Computed values

| Crystal | Space group | Method | Remark | Result |
|---|---|---|---|---|
| Rb(O2)3 | #15 | r²SCAN | - | unit cell volume (Z = 4) 428.1 Å³ |
| VTaNbC3 (vanadium tantalum niobium carbide) | #107 | PBEsol | - | unit cell volume 124.3 Å³; number of formula units Z 2; volume per atom 10.36 Å³ |
| Ag2HgSnSeSTe2 | #8 | PBEsol | - | unit cell volume (Z = 2) 465.1 Å³; volume per atom 29.07 Å³ |
| Ca3Nb2O8 (calcium niobium oxide) | #166 | r2SCANh | - | unit cell volume (hexagonal axes, 39 atoms) 559.6 Å³ |
| LaPd3N2I2 | Cc | PBEsol | - | unit cell volume (32 atoms) 726.3 Å³ |
| Y-Hf-Ru compound Y4HfRu | #123 | PET-MAD-S 1.6 (machine-learned potential) | - | unit cell volume (Z = 1) 161.8 Å³ |
| Ca2Co3P (calcium cobalt phosphide) | #166 | PBEsol | - | unit cell volume (hexagonal axes) 255.7 Å³; number of formula units Z 3 |
| LiCuGa2Se4 (lithium copper gallium selenide) | #82 | PET-MAD-S 1.6 (machine-learned potential) | - | unit cell volume (16 atoms) 360.2 Å³ |
| TiMoN (titanium molybdenum nitride) | #109 | PBE | - | unit cell volume (12 atoms) 146.3 Å³ |
| Sr2Mg5Si3 (strontium magnesium silicide) | #99 | BEEF-vdW | - | unit cell volume (Z = 1) 241.1 Å³ |
| Ca5Cu4AuN5 (calcium copper gold nitride) | #84 | r²SCAN | - | unit cell volume 468.0 Å³; number of formula units Z 2; volume per atom 15.60 Å³ |
| 2H delafossite copper indium oxide | - | MACE-MPA-0 (machine-learned potential) | - | unit cell volume 115.2 Å³; number of atoms in the cell 8; volume per atom 14.40 Å³ |
| Fe-Pt-Mn compound Fe4Pt3Mn | #47 | r²SCAN | - | unit cell volume 111.0 Å³; number of atoms in the cell 8; volume per atom 13.87 Å³ |
| Nb2MnFe2Al | Cmcm | PBEsol | - | unit cell volume (24 atoms) 319.3 Å³; volume per atom 13.31 Å³ |
| Mn-Ga compound Mn5Ga6 | #71 | HSE06 | doubtful: it relaxed to a cell whose proportions differ from the given one's by over 8% | unit cell volume 365.0 Å³; number of formula units Z 2 |
| LiNbI2Br4 | #1 | HSEsol | - | unit cell volume (Z = 1) 254.7 Å³; volume per atom 31.84 Å³ |
| InGa4As5 (indium gallium arsenide) | #82 | PET-MAD-S 1.6+D3(BJ) (machine-learned potential) | - | unit cell volume 469.5 Å³; number of formula units Z 2 |
| hcp aluminum | - | PBE+D3(BJ) | - | unit cell volume (2 atoms) 31.76 Å³ |
| NaTlIn2ICl3 | Pm | PET-OMat-S (machine-learned potential) | - | unit cell volume (Z = 1) 266.4 Å³ |
| Ca-Cu-Al compound CaCu2Al2 | #129 | AM05 | - | unit cell volume 175.8 Å³; number of formula units Z 2 |
| BiGaTe3 (bismuth gallium telluride) | #36 | HSE06+D3(BJ) | - | unit cell volume 650.7 Å³; number of atoms in the cell 20; volume per atom 32.53 Å³ |
| ordered SiSbTe2.5Se0.5 | #1 | optPBE-vdW | - | unit cell volume (10 atoms) 331.1 Å³ |
| Sc-Zn-In compound Sc2ZnIn3 | #69 | r²SCAN | - | unit cell volume (Z = 8) 1020 Å³; volume per atom 21.25 Å³ |
| ordered Mg0.25Hg0.75S0.5Te0.5 | #160 | LDA | - | unit cell volume (hexagonal axes, 24 atoms) 688.8 Å³ |
| yttrium metaborate | #146 | r²SCAN | - | unit cell volume (hexagonal axes) 242.7 Å³; number of formula units Z 3 |
| chromium disulfide | #205 | r²SCAN | - | unit cell volume 192.1 Å³; number of atoms in the cell 12 |
| ordered Mg0.4Zn0.6S | #44 | r²SCAN | - | unit cell volume 414.3 Å³; number of atoms in the cell 20 |
| NaBiSe2 | R-3m | r2SCAN+rVV10 | - | unit cell volume (hexagonal axes) 316.7 Å³; number of formula units Z 3 |
| SiF3 | C2/m | rev-vdW-DF2 | - | unit cell volume 266.6 Å³; number of atoms in the cell 16; volume per atom 16.66 Å³ |
| C6H4Cl3NO2S | #14 | r2SCAN+rVV10 | - | unit cell volume 912.6 Å³; number of formula units Z 4 |
| InSn5Te4 | I4/mmm | r²SCAN | - | unit cell volume (Z = 2) 624.4 Å³ |
| wadeite-type Rb2HfSi3O9 | - | r2SCAN+rVV10 | - | unit cell volume 433.2 Å³; number of formula units Z 2 |